| Crystal | Space group | Functional | Al quadrupolar coupling magnitude [MHz] | Highest ν_NQR(Al) [MHz] |
|---|---|---|---|---|
| Al₂Zn₆Cu | C2/m, no. 12 | r2SCAN meta-GGA | 5.20 | 1.42 |